r²SCAN+rVV10 gives orthorhombic CsCuUTe3 (space group Cmcm) a conventional cell volume (Z = 4) of 832.8 Å³.